At the PBEsol, harmonic, at constant volume level, orthorhombic NaK2P (Cmcm) (element: Na) shows a constant-volume heat capacity at 298 K (PBEsol, harmonic approximation) of 96.4 J/(mol K).
At the PBEsol, harmonic, at constant volume level, ThPO3F3 (Cc) shows a constant-volume heat capacity at 298 K (PBEsol, harmonic approximation) of 149.6 J/(mol K).
At the PBEsol, harmonic, at constant volume level, orthorhombic NbBaO3F (Cmc2_1) shows a constant-volume heat capacity at 298 K (PBEsol, harmonic approximation) of 121.8 J/(mol K).
According to PBEsol, harmonic, at constant volume, orthorhombic LuLiO2 (Pmmn) has a constant-volume heat capacity at 298 K (PBEsol, harmonic approximation) of 81.2 J/(mol K).
At the PBEsol, harmonic, at constant volume level, LaCo2NiB2 (Cmmm) shows a constant-volume heat capacity at 298 K (PBEsol, harmonic approximation) of 126.0 J/(mol K).
According to PBEsol, harmonic, at constant volume, tetragonal BeNbB (I4_1md) has a constant-volume heat capacity at 298 K (PBEsol, harmonic approximation) of 47.7 J/(mol K).
At the PBEsol, harmonic, at constant volume level, tetragonal Ni2HoBaO5 (P4/mmm) shows a constant-volume heat capacity at 298 K (PBEsol, harmonic approximation) of 186.3 J/(mol K).
According to PBEsol, harmonic, at constant volume, tetragonal CuPdScY (P4/nmm) has a constant-volume heat capacity at 298 K (PBEsol, harmonic approximation) of 96.4 J/(mol K).